- Ti3Ru2In3 (space group P-62m): MACE-MPA-0 (machine-learned potential) heat of formation -0.3 eV per atom